crystal, space group, functional, remark, result, lab value
K2ScH5, No. 123, SevenNet-0 (machine-learned potential), -, VRH shear modulus G 8.42 GPa; E_Hill 21.09 GPa; elastic tensor component C11 26.05 GPa; elastic tensor component C12 1.96 GPa; elastic tensor component C13 4.95 GPa; elastic tensor component C33 64.85 GPa, -
ScPtP, No. 216, WC, -, VRH shear modulus G 47.22 GPa; E_Hill 127.3 GPa; elastic tensor component C11 182.2 GPa; elastic tensor component C12 117.9 GPa; elastic tensor component C44 61.13 GPa, -
B3N2P, No. 119, DFT-PBEsol, -, VRH shear modulus G 252.5 GPa; E_Hill 579.5 GPa; elastic tensor component C11 611.8 GPa; elastic tensor component C12 51.89 GPa; elastic tensor component C13 143.2 GPa, -
MgCu2TiS4, No. 82, PET-OMat-S+D3(BJ) (machine-learned potential), -, VRH shear modulus G 17.17 GPa; E_Hill 48.11 GPa; elastic tensor component C11 96.18 GPa; elastic tensor component C12 71.62 GPa; elastic tensor component C13 74.36 GPa; elastic tensor component C33 96.50 GPa, -
NbNiSi, No. 62, SevenNet-l3i5 (machine-learned potential), -, VRH shear modulus G 81.49 GPa; E_Hill 215.6 GPa; Poisson's ratio (Voigt–Reuss–Hill average) 0.323; polycrystalline longitudinal sound velocity 6.541 km s⁻¹; shear sound speed (polycrystalline) 3.345 km s⁻¹; Debye characteristic temperature from elastic data 466.7 K, -
rock-salt SrO, No. 225, DFT (LDA), -, VRH shear modulus G 63.73 GPa; E_Hill 158.7 GPa; elastic tensor component C11 207.8 GPa; elastic tensor component C12 51.81 GPa; elastic tensor component C44 55.65 GPa, "shear modulus 59 GPa (cubic, polycrystal, 293 K), Young's modulus 143 GPa (cubic, polycrystal, 293 K), C11 160.1 GPa (cubic, single crystal, 300 K), C12 45 GPa (NaCl type, single crystal, 298 K), C44 55.6 GPa (rocksalt)"
Hf2TiSiC4, No. 156, DFT-PBEsol, -, VRH shear modulus G 47.80 GPa; E_Hill 130.9 GPa; elastic tensor component C11 245.8 GPa; elastic tensor component C12 120.2 GPa; elastic tensor component C13 131.3 GPa, -
BeAg2GeTe4, No. 40, PET-MAD-S 1.6 (machine-learned potential), -, VRH shear modulus G 15.78 GPa; E_Hill 42.20 GPa; Poisson's ratio (Voigt–Reuss–Hill average) 0.337; polycrystalline longitudinal sound velocity 3.341 km s⁻¹; shear sound speed (polycrystalline) 1.655 km s⁻¹; Debye characteristic temperature from elastic data 179.8 K, -
Lu3SeS2, No. 164, PET-OMAD-S (machine-learned potential), -, VRH shear modulus G 28.24 GPa; E_Hill 76.15 GPa; elastic tensor component C11 120.2 GPa; elastic tensor component C12 54.83 GPa; elastic tensor component C13 75.16 GPa; elastic tensor component C33 102.1 GPa, -
CdAt2, No. 122, PET-MAD-S 1.6 (machine-learned potential), doubtful: it relaxed to a cell whose proportions differ from the given one's by over 8%, VRH shear modulus G 4.28 GPa; E_Hill 11.55 GPa; elastic tensor component C11 15.78 GPa; elastic tensor component C12 11.87 GPa; elastic tensor component C13 10.97 GPa; elastic tensor component C33 15.28 GPa, -
HgCd6Te7, No. 119, Stillinger-Weber (force field), -, VRH shear modulus G 19.07 GPa; E_Hill 49.78 GPa; elastic tensor component C11 70.20 GPa; elastic tensor component C12 24.86 GPa; elastic tensor component C13 32.70 GPa; elastic tensor component C33 62.29 GPa, -
Y4Al3GaO12, No. 2, MACE-MPA-0+D3(BJ) (machine-learned potential), -, "VRH shear modulus G 108.2 GPa; E_Hill 273.5 GPa; ω_max(Γ) of the simulation cell 713.8 cm^-1; E_mix (ref. YGaO3 and YAlO3, both Pnma) 5.828 meV per atom; Poisson's ratio (Voigt–Reuss–Hill average) 0.264; polycrystalline longitudinal sound velocity 7.821 km s⁻¹", -